{"formula": "Al2AsGa2N2P", "sg": "Pm", "xc": "WC", "remark": "doubtful: it includes the strain energy of another functional's geometry", "energy relative to the Cm ordering [meV per atom]": 1.349}